- rhombohedral NdOF: DFT-PBE (remark: 4f moments left out) net magnetic moment μ 0.00 Bohr magnetons per atom
- RbPb2F5 (space group Immm): HSE06, of the electrons alone, at long wavelengths birefringence Δn 0.047, optical index n 1.649